Simulation summary

| Crystal | Space group | Functional | Result |
|---|---|---|---|
| Ti₅O | No. 15 | DFT (r2SCAN) | mean Bader charge (Ti) 0.30 e; mean Bader charge (O) -1.50 e |
| In₂MoO₄(TeO₃)₂ | No. 14 | r²SCAN+rVV10 | elastic constant (C46) -10.3 GPa |